Calculated properties

HSE06 predicts that W₁₁NbTa₄ [#115] has a density of states within about 0.4 eV of the Fermi energy of 0.402 states/eV per atom.

LDA gives B substituting for C in Si4CGe3 [P3m1] (1 in 4) a density of states within about 0.4 eV of the Fermi energy of 0.106 states/eV per atom.

vdW-DF3-opt2 gives SnSTe [#216] a density of states within about 0.4 eV of the Fermi energy of 0.349 states/eV per atom.

r2SCAN gives GaMgBa [#129] a density of states within about 0.4 eV of the Fermi energy of 0.687 states/eV per atom.

rMS-RPBEl predicts that ScHf2B6 [P-31m] has a density of states within about 0.4 eV of the Fermi energy of 0.166 states/eV per atom.

PBEsol+D3(BJ) gives InCuSbO₄ [#74] a density of states within about 0.4 eV of the Fermi energy of 0.260 states/eV per atom.

HSE06 predicts that NbTaCAs [#186] has a density of states within about 0.4 eV of the Fermi energy of 0.268 states/eV per atom.

WC gives Al₅FeSc [#123] a density of states within about 0.4 eV of the Fermi energy of 0.440 states/eV per atom.

HSE06+D3(BJ) predicts that Sn substituting for In (SnIn) in Bi2Te3-type In₂Te₃ [#166] (1 out of 14) has a density of states within about 0.4 eV of the Fermi energy of 0.205 states/eV per atom.

TM predicts that MgAu2SiS2TeSe [Cc] has a density of states within about 0.4 eV of the Fermi energy of 0.288 states/eV per atom.

WC predicts that Zn₄AgAu₂ [#12] has a density of states within about 0.4 eV of the Fermi energy of 0.249 states/eV per atom.

r2SCAN+D3(BJ) predicts that Rb substituting for Ba (RbBa) (site 1 of 2) in nine-layer rhombohedral RuBaO₃ (doped with 11.1% rubidium) has a density of states within about 0.4 eV of the Fermi energy of 0.585 states/eV per atom.

PBEsol predicts that Mg7In [C2/m] has a density of states within about 0.4 eV of the Fermi energy of 0.419 states/eV per atom.

mBEEF predicts that Ru substituting for Ti (RuTi) in γ-AlTi (1 out of 16) has a density of states within about 0.4 eV of the Fermi energy of 0.770 states/eV per atom.

r2SCAN gives Ga substituting for Al (GaAl) (site 4 of 5) in Al₇AgLa₂ [#99] (1 out of 28) a density of states within about 0.4 eV of the Fermi energy of 0.343 states/eV per atom.

PBEsol predicts that Co substituting for Ir (CoIr) in AlGaIr₄Fe₂ [#123] (1 out of 16) has a density of states within about 0.4 eV of the Fermi energy of 0.779 states/eV per atom, a spin polarisation of the electronic states near the Fermi level of -63.61 %, a total magnetization of the cell of 34.34 Bohr magnetons and a maximum spin magnetic moment on a single atom of 3.122 Bohr magnetons.

PBEsol predicts that In₄Ir₄Ba₃ [#121] has a density of states within about 0.4 eV of the Fermi energy of 0.701 states/eV per atom.

rVV10 predicts that Ti2NbMoSe8 [Cm] (+1.5% biaxial strain in the (100) plane) has a density of states within about 0.4 eV of the Fermi energy of 0.618 states/eV per atom, a spin polarisation of the electronic states near the Fermi level of 10.52 %, a maximum spin magnetic moment on a single atom of 0.444 Bohr magnetons, a strain energy of 4.580 meV per atom and a mean biaxial stress (tension positive) of 2.168 GPa.

r2SCAN+D3(BJ) gives Sc₁₀Ge₄N₃ [#139] a density of states within about 0.4 eV of the Fermi energy of 0.572 states/eV per atom.

mBEEF gives a neutral Si vacancy (7-fold site) in Ti2Si3 [P63/mmc] (40-atom cell) a density of states within about 0.4 eV of the Fermi energy of 0.527 states/eV per atom.

r2SCAN+D3(BJ) gives C₁₈H₈N₄Te₂ [#12] (-2% biaxial strain parallel to (001)) a density of states within about 0.4 eV of the Fermi energy of 0.135 states/eV per atom, a strain energy of 1.252 meV per atom and a mean biaxial stress (tension positive) of -1.005 GPa.

r2SCAN gives Al substituting for Zn (AlZn) in ZnAgSrSi₂ [#119] (1 out of 5) a density of states within about 0.4 eV of the Fermi energy of 0.206 states/eV per atom.

r2SCAN gives AuPd₆Pt [#123] a density of states within about 0.4 eV of the Fermi energy of 1.500 states/eV per atom.

r2SCAN predicts that a neutral missing Pt atom (VPt) (next to 4 Pt and 8 Zn) in Zn₂AuPt₃ [#123] (supercell size: 24 atoms) has a density of states within about 0.4 eV of the Fermi energy of 0.312 states/eV per atom.

r2SCAN gives RuW₂Ta₂ [#69] a density of states within about 0.4 eV of the Fermi energy of 0.665 states/eV per atom.

PBEsol predicts that Sr3W2N6 [I4/mmm] (on the lattice of Ca3W2N6) has a density of states within about 0.4 eV of the Fermi energy of 0.102 states/eV per atom.

TPSS gives Ta₈Nb [#139] a density of states within about 0.4 eV of the Fermi energy of 1.351 states/eV per atom.

rVV10 predicts that Pb substituting for Al in L12 TiAl3 [Pm-3m] (1 in 24) has a density of states within about 0.4 eV of the Fermi energy of 0.586 states/eV per atom.

AM05 gives TiVSi2C4 [Pm] a density of states within about 0.4 eV of the Fermi energy of 0.432 states/eV per atom and a mixing enthalpy with respect to Pmm2 TiSi₃C₄ and Pmm2 TiV₃C₄ of 77.06 meV per atom.

SCAN+rVV10 gives W₅MoSrS₈ [#1] (pressure: 5 GPa) a density of states within about 0.4 eV of the Fermi energy of 0.436 states/eV per atom.

HISS gives neutral Ge on the Zn site (GeZn) (5-fold site) in Zn₃PtSr₂Ge₄ [#115] (supercell size: 30 atoms) a density of states within about 0.4 eV of the Fermi energy of 0.245 states/eV per atom.

r2SCAN gives a neutral O interstitial in LaAg2O4 [I41/a] (28-atom cell) a density of states within about 0.4 eV of the Fermi energy of 0.388 states/eV per atom.